Calculated properties

Calculations on SrTiO₃ (P2₁/m, monoclinic) with DFT-r2SCAN yield a CBM shift per unit temperature at 300 K excluding lattice expansion of -0.57 meV/K, a fixed-lattice zero-point renormalisation of the conduction band edge of -460 meV and a fixed-lattice ΔE_CBM(300 K) of -545 meV.
Calculations on Y3IrSi3 (C2/m) with DFT-r2SCAN yield an average interband dielectric loss factor ε″ over the 800–2500 nm band of 27.
Calculations on In₂Ga₂S₅Se (C2, monoclinic) with MACE-MPA-0 (machine-learned potential) (remark: without LO-TO splitting) yield an ω_max(Γ) of 315 cm-1.
With DFT-r2SCAN, we obtain for CeNiB₄ (I4/mmm, tetragonal) a Ce 5d contribution to N(EF) in states per eV per Ce atom of 0.53, a Ce 4f contribution to N(EF) in states per eV per Ce atom of 1.92, a Ni 3d contribution to N(EF) in states per eV per Ni atom of 0.92 and a B 2p contribution to N(EF) in states per eV per B atom of 0.17.
Calculations on CeNpN₃ (Pnma, orthorhombic) with DFT-r2SCAN yield a Ce 5d contribution to N(EF) in states per eV per Ce atom of 0.048, a Ce 4f contribution to N(EF) in states per eV per Ce atom of 1.63, a Np 6d contribution to N(EF) in states per eV per Np atom of 0.036, a Np 5f contribution to N(EF) in states per eV per Np atom of 0.51 and a N 2p contribution to N(EF) in states per eV per N atom of 0.016.
Calculations on HgZn₂Te₃ (I4̄m2, tetragonal) with GLLB-SC yield a harmonic mean of the directional hole effective masses of 0.125 m_e.
Calculations on CaLaNiCu (Amm2, orthorhombic) with DFT-r2SCAN yield a 3d orbital population per Cu atom (occupied states) of 9.8 and a DOS-weighted average of E − EF over occupied Cu 3d states of -3.23 eV.
With DFT-r2SCAN, we obtain for the V₃Sn/CdSe(0001̄) interface an interfacial energy of 0.64 J/m2.
Calculations on the ZnₓCd₁₋ₓSe (x = 0.6875)/Zn₀.₈₇₅Cd₀.₁₂₅S₀.₇₅Te₀.₂₅ heterojunction, pseudomorphic on GaAs(001) with HSE06 + spin-orbit coupling yield a barrier height for electrons going from Zn₀.₆₈₇₅Cd₀.₃₁₂₅Se to Zn₀.₈₇₅Cd₀.₁₂₅S₀.₇₅Te₀.₂₅ of 0.311 eV, a barrier height for holes going from Zn₀.₆₈₇₅Cd₀.₃₁₂₅Se to Zn₀.₈₇₅Cd₀.₁₂₅S₀.₇₅Te₀.₂₅ of -0.098 eV, a calculated bandgap of Zn₀.₆₈₇₅Cd₀.₃₁₂₅Se of 1.890 eV and a calculated bandgap of Zn₀.₈₇₅Cd₀.₁₂₅S₀.₇₅Te₀.₂₅ of 2.103 eV.
With DFT-r2SCAN, we obtain for Nb2Co3Zn (P63/mmc) an unscreened plasma frequency of 3.02 eV, an RMS Fermi velocity of 2.25 ×10⁵ m/s, an interconnect figure of merit ρλ of 13.7 ×10⁻¹⁶ Ω m², a minimum plasma frequency of 2.97 eV, a largest principal value of ωp of 3.13 eV and a ρλ product along the best axis of 13.0 ×10⁻¹⁶ Ω m².
Calculations on TiSe₃ (P2₁/m, monoclinic) with r2SCAN+rVV10 yield an elastic tensor component C11 of 97.6 GPa, an elastic tensor component C12 of 18.8 GPa, an elastic tensor component C13 of 8.5 GPa, an elastic tensor component C22 of 144 GPa, an elastic tensor component C23 of 15.4 GPa and an elastic tensor component C33 of 52.5 GPa.
Calculations on Au₃Cu₂In (P6̄m2, hexagonal) (lattice fixed to that of Au₃Ag₂In) with PET-OMat-S (machine-learned potential) yield a lowest ω_opt(Γ) (< 0 if imaginary) of 13.52 cm-1.
Calculations on BiP₄O₁₂ (C2/c, monoclinic) with DFT-r2SCAN yield a band gap pressure coefficient of 19.7 meV/GPa, a calculated band gap volume deformation potential of -0.81 eV, a calculated dE_g^dir/d ln V of -3.74 eV, a volume scaling exponent of the magnetic moment of 0.06 and a bulk modulus (K) of 41.1 GPa.
Calculations on the Fm3̄m Al(111)/Fd3̄m NdPt₂(111) interface with r2SCAN+rVV10 yield a work of separation of 3.31 J/m2, a minimum distance across the interface d_min of 2.48 angstrom and a Φ(Al) − Φ(NdPt₂) of 0.0602 eV.
Calculations on the Fm3̄m Pt(111)/R3̄m Sb₂Te₃(0001) interface with r2SCAN+rVV10 (remark: this method failed a lab check: work of separation) yield a work of separation of 1.63 J/m2.
With r2SCAN+rVV10, we obtain for CuIn₃Sb₂Te₂ (P4̄m2, tetragonal) a volume per atom of 32.2 A^3/atom.
With r2SCAN+rVV10 with HSE06 band edges, we obtain for the As_Al defect in AgAl₃As₂Te₂ (P4̄m2, tetragonal) (2f position, fractional coordinates 0.5, 0.5, 0.28, optimal growth conditions for forming this defect) (remark: further charges may be stable) a formation energy with the Fermi level at midgap of 1.16 eV.
Calculations on CaVP2O7 (P-1) with r2SCAN+U yield an elastic tensor component C11 of 182 GPa, an elastic tensor component C12 of 37.7 GPa, an elastic tensor component C13 of 52.1 GPa, an elastic tensor component C22 of 221 GPa, an elastic tensor component C23 of 37.2 GPa and an elastic tensor component C33 of 109 GPa.
Calculations on Sr₂RuNbO₆ (I4/m, tetragonal) with DFT-r2SCAN yield an unscreened Drude plasma energy of 2.14 eV, an unscreened plasma energy (minimum over polarisation directions) of 1.88 eV, a lowest plasmon frequency of 0.92 eV, a spectral width of the transmission window above the plasmon of 1.01 eV, an αs (opaque sample) of 76 % and a fraction of daylight transmitted by a 10-nm-thick film of 55 %.
With DFT-r2SCAN, we obtain for CaLaSi (Pnma, orthorhombic) a shear modulus μ of 28.5 GPa, an elastic modulus of 71.4 GPa, a ν of 0.26, a density of 3.98 g cm⁻³, a bulk modulus (K) of 48.6 GPa and a universal anisotropic index of 0.26.
With DFT-r2SCAN, we obtain for Sc2MgRh4Ga (P4/mmm) a Re(ε) at 633 nm of -6.8 and an ε″(633 nm) of 16.
Calculations on Li₄HgP₂ (Cc, monoclinic) with r2SCAN+rVV10 yield a K0 of 51 GPa.
Calculations on Ni₂Pd₃ (P4/nmm, tetragonal) with DFT-r2SCAN yield a volume per atom of 13.3 A^3/atom.
Calculations on KPrTe₂ (R3̄m, rhombohedral) with r2SCAN + spin-orbit coupling yield an intrinsic Seebeck coefficient at 600 K of -61 μV K⁻¹ and an intrinsic Seebeck coefficient at 900 K of -141 μV K⁻¹.